Calculated properties

Ca2B5 (C2/c) was studied in r²SCAN, where its energy above hull (E_hull) equals 13 meV/atom, its cohesive energy per atom equals 5.42 eV per atom, its N(E_F) equals 0.29 per eV per atom, its Sommerfeld constant without mass enhancement equals 4.69 mJ/(mol K²) and its crystal density equals 2.42 g cm⁻³.
Within r2SCAN+rVV10, Rb3YTh2Te6 (C2/m) is found to have an energy above hull (E_hull) of 33 meV/atom, a cohesive energy per atom of 4.34 eV per atom, a N(E_F) of 0.55 per eV per atom, a Sommerfeld constant without mass enhancement of 15.5 mJ/(mol K²), a crystal density of 5.84 g cm⁻³ and a SOC-corrected formation energy of -1.458 eV per atom.
Within r²SCAN, monoclinic Y5Ir (C2/m) is found to have an energy above hull (E_hull) of 98 meV/atom, a cohesive energy per atom of 4.92 eV per atom, a N(E_F) of 0.67 per eV per atom, a Sommerfeld constant without mass enhancement of 9.48 mJ/(mol K²), a crystal density of 6.05 g cm⁻³ and a SOC-corrected formation energy of -0.294 eV per atom.
Within r²SCAN, tetragonal Cu4Au3Ge (P4/mmm) is found to have an energy above hull (E_hull) of 57 meV/atom, a cohesive energy per atom of 3.70 eV per atom, a N(E_F) of 0.29 per eV per atom, a Sommerfeld constant without mass enhancement of 5.36 mJ/(mol K²), a crystal density of 13.23 g cm⁻³ and a SOC-corrected formation energy of 0.004 eV per atom.
Within r²SCAN, orthorhombic ScCu6Al6 (Immm) is found to have an energy above hull (E_hull) of 0.0 meV/atom, a cohesive energy per atom of 4.14 eV per atom, a N(E_F) of 0.24 per eV per atom, a Sommerfeld constant without mass enhancement of 7.4 mJ/(mol K²) and a crystal density of 5.43 g cm⁻³.
hexagonal Y2InN (P63/mmc) was studied in r²SCAN, where its energy above hull (E_hull) equals 100 meV/atom, its cohesive energy per atom equals 5.06 eV per atom, its N(E_F) equals 0.53 per eV per atom, its Sommerfeld constant without mass enhancement equals 5.04 mJ/(mol K²) and its crystal density equals 6.00 g cm⁻³.
Within r²SCAN, orthorhombic Mg2Pd3Au (Cmmm) is found to have an energy above hull (E_hull) of 0.0 meV/atom, a cohesive energy per atom of 3.80 eV per atom, a N(E_F) of 0.24 per eV per atom, a Sommerfeld constant without mass enhancement of 3.48 mJ/(mol K²), a crystal density of 9.90 g cm⁻³ and a SOC-corrected formation energy of -0.611 eV per atom.
Within r²SCAN, Eu3PaO6 (R-3) is found to have an energy above hull (E_hull) of 0.0 meV/atom, a cohesive energy per atom of 6.54 eV per atom, a N(E_F) of 1.15 per eV per atom, a Sommerfeld constant without mass enhancement of 27.0 mJ/(mol K²), a crystal density of 7.64 g cm⁻³ and a SOC-corrected formation energy of -3.565 eV per atom.
Within r²SCAN, orthorhombic Sc2Co3Si4 (Cmce) is found to have an energy above hull (E_hull) of 44 meV/atom, a cohesive energy per atom of 5.22 eV per atom, a N(E_F) of 0.47 per eV per atom, a Sommerfeld constant without mass enhancement of 9.99 mJ/(mol K²) and a crystal density of 5.31 g cm⁻³.
Within r²SCAN, orthorhombic Y3Ag4Ge4 (Immm) is found to have an energy above hull (E_hull) of 14 meV/atom, a cohesive energy per atom of 4.15 eV per atom, a N(E_F) of 0.21 per eV per atom, a Sommerfeld constant without mass enhancement of 5.5 mJ/(mol K²) and a crystal density of 7.42 g cm⁻³.
Within r²SCAN, orthorhombic Y3As2Se (Immm) is found to have an energy above hull (E_hull) of 0.0 meV/atom, a cohesive energy per atom of 5.39 eV per atom, a N(E_F) of 0.26 per eV per atom, a Sommerfeld constant without mass enhancement of 3.66 mJ/(mol K²) and a crystal density of 5.62 g cm⁻³.
Within r²SCAN, Hf3NbZn4 (P4/mmm) is found to have an energy above hull (E_hull) of 71 meV/atom, a cohesive energy per atom of 4.09 eV per atom, a N(E_F) of 0.24 per eV per atom, a Sommerfeld constant without mass enhancement of 4.56 mJ/(mol K²), a crystal density of 10.71 g cm⁻³ and a SOC-corrected formation energy of -0.162 eV per atom.
Zr3Al5 (I4/mmm) was studied in r²SCAN, where its energy above hull (E_hull) equals 89 meV/atom, its cohesive energy per atom equals 4.88 eV per atom, its N(E_F) equals 0.42 per eV per atom, its Sommerfeld constant without mass enhancement equals 8.00 mJ/(mol K²) and its crystal density equals 4.65 g cm⁻³.
Within r²SCAN, Ba2EuO4 (I4/mmm) is found to have an energy above hull (E_hull) of 16 meV/atom, a cohesive energy per atom of 5.26 eV per atom, a N(E_F) of 0.15 per eV per atom, a Sommerfeld constant without mass enhancement of 2.52 mJ/(mol K²) and a crystal density of 6.32 g cm⁻³.
Within r²SCAN, Mg2Pd5Si3 (Cmc21) is found to have an energy above hull (E_hull) of 36 meV/atom, a cohesive energy per atom of 4.41 eV per atom, a N(E_F) of 0.30 per eV per atom, a Sommerfeld constant without mass enhancement of 7.0 mJ/(mol K²) and a crystal density of 7.28 g cm⁻³.
hexagonal BaNi3Ag2 (P6/mmm) was studied in r²SCAN, where its energy above hull (E_hull) equals 302 meV/atom, its cohesive energy per atom equals 3.47 eV per atom, its N(E_F) equals 0.86 per eV per atom, its Sommerfeld constant without mass enhancement equals 12.12 mJ/(mol K²) and its crystal density equals 8.22 g cm⁻³.
Within r²SCAN, orthorhombic BaAg2Ga6 (Immm) is found to have an energy above hull (E_hull) of 90 meV/atom, a cohesive energy per atom of 2.95 eV per atom, a N(E_F) of 0.31 per eV per atom, a Sommerfeld constant without mass enhancement of 6.57 mJ/(mol K²) and a crystal density of 6.63 g cm⁻³.
Within r²SCAN, Cr5Te6Se2 (C2/m) is found to have an energy above hull (E_hull) of 10 meV/atom, a cohesive energy per atom of 3.31 eV per atom, a N(E_F) of 0.30 per eV per atom, a Sommerfeld constant without mass enhancement of 9.2 mJ/(mol K²), a crystal density of 6.07 g cm⁻³ and a SOC-corrected formation energy of -0.529 eV per atom.
Within r²SCAN, orthorhombic La3NiSn7 (Amm2) is found to have an energy above hull (E_hull) of 9 meV/atom, a cohesive energy per atom of 4.23 eV per atom, a N(E_F) of 0.41 per eV per atom, a Sommerfeld constant without mass enhancement of 10.7 mJ/(mol K²), a crystal density of 7.36 g cm⁻³ and a SOC-corrected formation energy of -0.657 eV per atom.
Mg4AlB10 (P6/mmm) was studied in r²SCAN, where its energy above hull (E_hull) equals 0.0 meV/atom, its cohesive energy per atom equals 5.01 eV per atom, its N(E_F) equals 0.18 per eV per atom, its Sommerfeld constant without mass enhancement equals 6.5 mJ/(mol K²) and its crystal density equals 2.77 g cm⁻³.
trigonal NiCrCl6 (P-31m) was studied in r2SCAN+U+rVV10, where its energy above hull (E_hull) equals 123 meV/atom, its N(E_F) equals 0.55 per eV per atom, its Sommerfeld constant without mass enhancement equals 10.32 mJ/(mol K²) and its crystal density equals 3.01 g cm⁻³.
Within r²SCAN, La2Pt4GaAl (P-3m1) is found to have an energy above hull (E_hull) of 41 meV/atom, a cohesive energy per atom of 5.76 eV per atom, a N(E_F) of 0.44 per eV per atom, a Sommerfeld constant without mass enhancement of 8.32 mJ/(mol K²), a crystal density of 11.53 g cm⁻³ and a SOC-corrected formation energy of -1.102 eV per atom.
Rh4IrPt5 (P-1) was studied in r²SCAN, where its energy above hull (E_hull) equals 26 meV/atom, its cohesive energy per atom equals 5.74 eV per atom, its N(E_F) equals 1.49 per eV per atom, its Sommerfeld constant without mass enhancement equals 35.0 mJ/(mol K²), its crystal density equals 18.03 g cm⁻³ and its SOC-corrected formation energy equals -0.020 eV per atom.
monoclinic FeAu5 (C2/m) was studied in r²SCAN, where its energy above hull (E_hull) equals 56 meV/atom, its cohesive energy per atom equals 3.57 eV per atom, its N(E_F) equals 0.41 per eV per atom, its Sommerfeld constant without mass enhancement equals 5.76 mJ/(mol K²), its crystal density equals 17.02 g cm⁻³ and its SOC-corrected formation energy equals 0.047 eV per atom.